crystal  space group  system  measured  functional  polycrystalline transverse sound velocity [km s⁻¹]  Θ$_{D}$ (elastic) [K]
InGa2Al2AsP4  Cm  -  -  GFN1-xTB (tight binding)  3.052  358.2
RuOsAl$_{4}$  Cmmm  -  -  PET-OMAD-S (machine-learned potential)  3.719  512.7
Al2SbAs  P-4m2  -  -  PET-OMAD-S (machine-learned potential)  2.854  319.3
ordered K$_{0.5}$Na$_{1.5}$O  Pn-3m  -  -  PBEsol  2.430  321.0
ordered BeTe$_{0.25}$Se$_{0.75}$  P-43m  -  -  PBEsol  3.288  412.1
K$_{4}$HCl$_{3}$  Pm-3m  -  -  PET-OMAD-S (machine-learned potential)  2.345  251.6
tetragonal MgH$_{2}$  -  uniaxial strain ε = -0.5% along [110]  -  PBEsol  4.737  726.5
CaMg2N2  P-3m1  -1.6% biaxial strain in the (0001) plane  -  PBEsol  5.134  724.4
ordered In$_{0.5}$Ga$_{0.5}$N  R-3m  biaxially strained by -1% in the (0001) plane  -  PBEsol  3.667  550.0
ordered Sr$_{0.25}$Ca$_{0.75}$O  Pm-3m  -  -  PBEsol  4.337  585.7
ordered CdTe$_{0.5}$S$_{0.5}$  Cm  -  -  PET-OMAD-S (machine-learned potential)  1.625  177.0
rock-salt CsCl  Fm-3m  -  CsCl (CsCl structure, Pm-3m): Debye temperature = 159 K (298 K, from elastic constants, from room-temperature elastic constants); CsCl (CsCl type, Pm-3m): transverse speed of sound = 1.586 km/s (298 K, Hill average from single-crystal constants, ultrasonic pulse)  PBE  1.385  130.1
ordered Sc$_{0.25}$Ga$_{0.25}$Al$_{0.5}$N  P-42m  biaxially strained by +2.4% in the (001) plane  -  PBEsol  4.340  634.9
BaSr$_{2}$Al$_{3}$Si$_{3}$H$_{3}$  R3  -  -  PET-OMAD-S (machine-learned potential)  3.313  407.7
Ba2SrAl3Si3H3  R3  -  -  PET-OMAD-S (machine-learned potential)  3.174  386.3
ordered KMgSb$_{0.5}$P$_{0.5}$  Imma  -  -  LDA  2.479  274.0
BeO  P4$_{2}$/mnm  -  BeO (P63mc): Debye temperature = 1173 K (approximate); BeO (wurtzite, P63mc): transverse speed of sound = 7.279 km/s (298 K, Hill average of single-crystal elastic constants, ultrasonic pulse)  PBEsol  6.639  1138
ordered Ta$_{0.5}$Nb$_{0.5}$P  Pc  -  -  PET-OMAD-S (machine-learned potential)  3.354  445.9
ordered Zn$_{0.5}$Hg$_{0.5}$S  P-4m2  -  -  PBEsol  1.920  229.1
ordered InSb$_{0.5}$P$_{0.5}$  P-4m2  -  -  PET-OMAD-S (machine-learned potential)  2.082  223.7
Ca$_{3}$PbTe$_{4}$  Pm-3m  -  -  PBEsol  2.101  218.8
HfAlB$_{4}$  Pmmm  -  -  PET-OMAD-S (machine-learned potential)  4.361  687.0
Li$_{5}$Mg$_{3}$  Cmmm  -  -  LDA  3.200  398.5
Rb2BrCl  P4/mmm  -  -  PBEsol  1.551  153.5